Q: What does r²SCAN+U give for Ho2Fe2O7 (Fd-3m)?
A: The real part ε1 of the complex permittivity for 633 nm light is 2.9 and the imaginary part of the relative permittivity at 633 nm is 2.5.

Task: estimate the r²SCAN+U result for NaCuPd2F8 (C2/m).
Answer: closest Cu–F contact distance 1.91 Å, closest Pd–F contact distance 1.95 Å and closest Na–F contact distance 2.18 Å

Q: What does r²SCAN+rVV10 give for PdSe2 (001) on a GaAs (100) substrate, fit 2?
A: The shortest interfacial contact distance is 2.40 Å and the potential step due to the interface dipole is -0.894 eV.

Task: estimate the r²SCAN+rVV10 result for monolayer MoSe2 on PtTe2.
Answer: Wad (unrelaxed) 0.289 J/m2, interfacial separation d_int 3.508 Å, WF of the contact 4.419 eV and vacuum level shift on adding the 2D layer 0.032 eV

Q: What does PBEsol give for ordered MgS0.8Te0.2 (I-4m2)?
A: The frequency of the lowest Γ-point optical mode (negative values denote imaginary frequencies) is 47.55 cm⁻¹, the mean electronic dielectric constant ε∞ is 4.541, the polarization-averaged long-wavelength refractive index is 2.131 and the Δn (ne − no) is -0.004.

Q: What does r2SCAN give for Dy2Co3Ga9 (Cmcm)?
A: The Dy 5d PDOS at EF (states/eV/Dy atom) is 0.47, the Co 3d PDOS at EF (states/eV/Co atom) is 0.73, the Ga 4s PDOS at EF (states/eV/Ga atom) is 0.022 and the Ga 4p PDOS at EF (states/eV/Ga atom) is 0.16.

Q: What does SevenNet-0 (machine-learned potential) give for Zr6FeBi2 (P-62m)?
A: The atomic volume is 22.4 Å^3/atom.

Task: estimate the r²SCAN+U result for LiSrNiF6 (P-31c).
Answer: Ni quadrupolar asymmetry parameter ηQ 0.00, modulus of the nickel nuclear quadrupole coupling e²Qq/h 65.6 MHz, maximum nickel nuclear quadrupole resonance (NQR) frequency 32.8 MHz, electric field gradient Vzz at F 8.91 ×10²¹ V/m² and F quadrupolar asymmetry parameter ηQ 0.25